{"formula": "InSnF3", "sg": "No. 99", "case": "gap: HSE06, wavelength: 589, thickness: 500", "xc": "r2SCAN with independent particles and HSE06's gap, at long wavelengths", "zero-frequency IPA refractive index n(0)": 1.87, "zero-frequency birefringence at the independent-particle level": 0.040}
{"formula": "LiScSe2", "sg": "No. 12", "case": "gap: HSE06, wavelength: 589, thickness: 500", "xc": "r2SCAN+D4 with independent particles and HSE06's gap, at long wavelengths", "zero-frequency IPA refractive index n(0)": 2.72, "zero-frequency birefringence at the independent-particle level": 0.160}